Ba2Zn3Bi4 [Cmce] was studied in r2SCAN+rVV10, where its field gradient Vzz (Ba) equals -2.19 ×10²¹ V/m², its field gradient's asymmetry (Ba) equals 0.10, its quadrupole coupling size (Ba) equals 12.5 MHz and its highest NQR line (Ba) equals 6.25 MHz.